Calculated properties

When SnGeMo2O8 in Imm2 is calculated with PBEsol+SOC (remark: not the ground state), the total spin moment is 3.69 μB/formula unit.
When antiperovskite Ni3InN is calculated with r2SCAN, the net moment is 0.00 μB/formula unit.
When the lanthanum gallium tungsten oxide LaGaWO6 in P2_1/m, no. 11 is calculated with r2SCAN, the net magnetic moment is 0.00 μB/formula unit.
When A15 Ti3Au is calculated with vdW-DF2, the net magnetic moment is 0.00 μB per formula unit.
We ran WC on LaMn2Si2 in I4/mmm (remark: other calculations of this phase find no net moment) and found that its total spin moment is 3.4 μB per formula unit.
We ran PBEsol on cubic triniobium tin and found that its total magnetic moment per formula unit is 0.00 μ_B.
We ran r2SCAN+D3(BJ) on the niobium iron selenide NbFeSe2 in P2_1/c, no. 14 (remark: other calculations of this phase find no net moment) and found that its total magnetic moment is 1.99 μB per formula unit.
When rock-salt CdS in Fm-3m is calculated with HSE06, the net magnetic moment is 0.00 μB/formula unit.
We ran HSE06 on La7InTa8O8N16 in Cm, no. 8 and found that its total spin moment is 0.00 μB per formula unit.
We ran r2SCAN+U on the yttrium vanadium oxide Y5V2O12 in P-1, no. 2 and found that its magnetic moment is 0.00 μB/formula unit.
We ran PBEsol on intermetallic Fe4Co2PdNi3 in Amm2, no. 38 (remark: another spin order may be lower) and found that its total spin moment is 15.87 μB per formula unit.
When the magnesium titanium nitride Mg4TiN4 in P-1, no. 2 is calculated with r2SCANh, the net moment is 0.00 μB/formula unit.
We ran r2SCAN on CaTa2(BO3)4 in P-1, no. 2 and found that its magnetic moment per formula unit is 0.00 μB.
We ran r2SCAN+rVV10 on HgPt2Te3 in P-3m1 and found that its net moment per formula unit is 0.00 μB.
When MgAl2TeSeS2 in R3m, no. 160 is calculated with r2SCAN+rVV10, the total spin moment is 0.00 μB/formula unit.
When Cu2(PO4)F in C2/c, no. 15 is calculated with r2SCAN, the total magnetic moment is 0.00 μB per formula unit.
When double perovskite Cs2NaScBr6 in Fm-3m is calculated with r2SCAN, the total spin moment is 0.00 μB per formula unit.
We ran r2SCAN+rVV10 on the lithium strontium rhenium nitride LiSr2ReN4 in P2_1/m, no. 11 and found that its net moment is 0.00 μB/formula unit.
We ran PBEsol+U+SOC on 1T-Li2NiO2 (remark: other calculations of this phase find no net moment) and found that its total magnetic moment is 1.99 μB per formula unit.
We ran r2SCAN on the niobium phosphide Nb5P4 in I4/m, no. 87 and found that its net moment is 0.00 μB/formula unit.
We ran PBEsol on intermetallic HfZr3Mn8 in P3m1, no. 156 (remark: another spin order may be lower) and found that its magnetic moment per formula unit is 3.67 μB.
When Cs2UBr6Cl in R-3, no. 148 is calculated with r2SCAN+U, the net magnetic moment is 1.0 μB per formula unit.
We ran r2SCAN on the lithium silver fluoride LiAg2F6 in C2/c, no. 15 and found that its magnetic moment per formula unit is 0.00 μB.
We ran r2SCAN on the calcium iron vanadium oxide CaFeVO5 in P2_12_12_1, no. 19 and found that its magnetic moment per formula unit is 0.00 μB.
When intermetallic MnCoGa in I4mm, no. 107 is calculated with PBEsol, the magnetic moment is 4.21 μB/formula unit.
We ran r2SCAN+U on molybdenum pentoxide (Mo2O5) in Pnna, no. 52 and found that its net magnetic moment is 0.00 μB/formula unit.
When the chromium protactinium molybdenum oxide Cr2PaMoO8 in C2, no. 5 is calculated with r2SCAN+U, the total magnetic moment is 7.00 μB/formula unit.
We ran r2SCAN+rVV10 on the cesium iron selenide CsFeSe2 in C2/c, no. 15 and found that its net moment per formula unit is 0.00 μB.
When CdGe4Si3O12 in P6_3, no. 173 is calculated with HSE06, the net magnetic moment is 0.00 μB/formula unit.
We ran r2SCAN+rVV10 on AgCuPO4 in P-1 and found that its magnetic moment per formula unit is 0.00 μB.
We ran HSE06 on the calcium tin sulfide Ca6SnS8 in Fm-3m, no. 225 and found that its magnetic moment is 0.00 μB/formula unit.
We ran PBEsol+SOC on Ga2FeAsS3 in Cm, no. 8 (remark: not the ground state) and found that its total magnetic moment is 4.34 μB/formula unit.